Computed values

Task: estimate the r²SCAN result for MnNiRh2 (P4/mmm).
Answer: net magnetic moment 0.00 μB/formula unit

Q: What does r²SCAN give for the lithium magnesium zinc phosphide LiMgZn$_3$P$_3$ (#8)?
A: The magnetic moment is 0.00 μB per formula unit.